Simulation summary

formula & space group & case & functional & remark & result \\
\hline
yttrium platinum gallium silicide Y$_3$PtGa$_3$Si$_2$ & P$\bar{6}$2m & - & DFT (PBEsol) & without LO-TO splitting & highest Γ-point phonon frequency 320 cm⁻¹ \\
Zr$_3$Tc$_2$Al intermetallic & P4/mmm & - & r2SCAN meta-GGA & - & lightness (L*) 79; CIE a* -1; b* value -2; CIELAB chroma C* 2 \\
CaRhO6Br & P312 & +2.4% biaxial strain in the (0001) plane, other dimensions held & B1WC & - & calculated E$_g$ 2.20 eV \\
Zr3N2 & R-3m & at 4.5 GPa & r2SCAN meta-GGA & - & volumetric strain -2.162 % \\
3R-LaCuO$_2$ & - & magnesium substitutional on lanthanum & r²SCAN with HSE06 band edges & further charges may be stable & ZPL energy for electron capture by the 0 charge state 2.95 eV; relaxation energy for electron capture in charge state 0 0.63 eV; avg. phonon energy (e⁻ capture at q = 0) 51 meV; Huang–Rhys factor S (lower bound, electron capture, q = 0) 12.4; classical energy barrier to non-radiative electron capture by the defect in charge state 0 2.13 eV; peak emission energy E$_{em}$ for electron capture at charge 0 (if radiative) 2.32 eV \\
K3Na3ScBr8 & R-3m & - & r²SCAN+rVV10 & - & E$_{hull}$ 41 meV per atom; atomization energy per atom 3.31 eV/atom; mass density 3.08 g/cm³ \\
wurtzite-stannite Ag$_2$HgSnSe$_4$ & - & silver vacancy, in the growth that favours it most & r²SCAN+rVV10 with HSE06 band edges & further charges may be stable & formation energy ΔE$_f$ with the Fermi level at the center of the bandgap 0.39 eV \\
HgZn2 & P63/mmc & - & a learned potential, on a structure that the potential relaxed and DFT didn't & - & MLIP-relaxed volume (no DFT relaxation) 17.36 Å^3/atom; energy of formation ΔE$_f$ from a machine-learned interatomic potential at the geometry optimized with that potential rather than DFT 0.051 eV/atom; MLIP energy above competing phases (MLIP-relaxed structure, no DFT relaxation) 51 meV per atom \\
Y6RuSn2 & P-62m & - & r2SCAN meta-GGA & - & net magnetization 0.11 Bohr magnetons per atom \\
sodium yttrium manganese sulfide Na$_3$Y$_2$MnS$_6$ & C2/m & - & r2SCAN meta-GGA & - & magnetization 0.18 T \\
barium palladium antimonide Ba$_3$Pd$_2$Sb$_4$ & C2/m & (001)-oriented surface, outermost layer Sb, subsurface Ba & r²SCAN+rVV10 & - & WF 3.84 eV \\
pyrophyllite dehydroxylate (Al$_2$Si$_4$O$_{11}$) & - & +2.25% biaxial strain in the (001) plane, other dimensions held & rev-vdW-DF2 & - & calculated direct band gap 4.007 eV \\
Ta$_3$N$_5$(110) (Cmcm)/SrCu$_2$O$_2$(100) (I4$_1$/amd) junction & - & - & r²SCAN+rVV10 & - & interfacial work of separation 1.53 J m-2; d$_{min}$ (film–substrate) 1.91 Å; potential step due to the interface dipole 1.18 eV \\
hafnium zirconium nitride Hf$_2$ZrN$_2$ & R$\bar{3}$m & - & r2SCAN meta-GGA & - & F$_{vib}$ including zero-point energy at 50 K 53 meV per atom; F$_{vib}$ including zero-point energy at 100 K 51 meV per atom; F$_{vib}$ including zero-point energy at 200 K 39 meV per atom; F$_{vib}$ including zero-point energy at 298 K 19 meV per atom; F$_{vib}$ including zero-point energy at 600 K -83 meV per atom; F$_{vib}$ including zero-point energy at 1000 K -274 meV per atom \\
nickel gallium sulfide Ni$_2$GaS$_3$ & Cc & (010)-oriented surface, 5.4 Å film & HSE06 hybrid DFT & - & WF 5.73 eV \\
Zr2Co3Ni & R-3m & - & r2SCAN meta-GGA & - & m(Zr) -0.28 μ_B; m(Co) 1.55 μ_B; m(Ni) -0.09 μ_B \\
SnO & Pmn21 & - & r2SCAN meta-GGA & - & powder SHG coefficient 9.09 pm/V; d$_{max}$ for E(2ω) ∥ E(ω) 16.1 pm/V; Miller's delta 0.060 pm/V \\
NbWCo intermetallic & Fddd & - & r2SCAN meta-GGA & - & shortest Co–Co bond length 2.43 Å; distance between the nearest niobium and cobalt atoms 2.55 Å; distance between the nearest tungsten and cobalt atoms 2.55 Å \\
BaCu(PO$_4$)F & P2$_1$2$_1$2$_1$ & - & r²SCAN and HSE06 & signs depend on the cell's orientation & piezoelectric coefficient d$_{14}$ 1.2 pC/N; piezoelectric coefficient d$_{25}$ 3.4 pC/N; piezoelectric coefficient d$_{36}$ -3.0 pC/N \\
tungsten sulfide WS$_2$ & P$\bar{6}$m2 & sulfur vacancy, site 2g at 0 0 0.4, in the growth that favours it most & r²SCAN+rVV10 with HSE06 band edges & further charges may be stable & formation energy (charge 0, Fermi level at VBM) 1.92 eV; formation energy (charge -1, Fermi level at VBM) 3.24 eV \\
Fe$_5$Nb(PO$_4$)$_6$ & P1 & - & r²SCAN+U & - & ΔE$_f$ -2.31 eV/atom \\
rhodium titanium ruthenium selenide RhTiRuSe$_4$ & Cm & - & r2SCAN meta-GGA & - & distance between the nearest ruthenium and selenium atoms 2.45 Å; distance between the nearest titanium and selenium atoms 2.45 Å; distance between the nearest rhodium and selenium atoms 2.48 Å \\
Al$_4$InP$_3$Se$_3$ & Pmm2 & - & DFT (PBEsol) & - & min. optical phonon freq. at Γ (imag. as negative) 44.09 cm⁻¹ \\
a-Ge$_{34}$Se$_{30}$Te$_{26}$S$_{10}$ & - & - & r²SCAN+rVV10 & a learned potential made the glass & ρ 4.57 g/cm³ \\